According to r2SCAN+rVV10, Cs$_2$Sn$_2$IBr$_5$ (space group P4/mbm) has a unit-cell volume (20 atoms) of 781.2 Å³. According to DFT-PBE, Al2AsSb (space group R3m) has a unit-cell volume (hexagonal axes) of 320.8 Å³, a number of formula units Z of 3 and a volume per atom of 26.74 Å³. At the DFT-r2SCAN level, Hf$_2$ZrWN$_6$ (space group Pmm2) shows a unit-cell volume of 109.6 Å³ and a number of atoms in the cell of 10. According to HSEsol, MgAlGeN3 (space group P21) has a unit-cell volume (Z = 4) of 265.2 Å³ and a volume per atom of 11.05 Å³.